Calculated properties

1. SrAgBiS3 (P21/m): r2SCAN and r2SCAN+rVV10 electronic permittivity 7.45, ionic permittivity 30.0, refractive index 2.73, birefringence 0.365, reflectance below the gap 0.215, electronic polarisability 23.8 Å³ per formula unit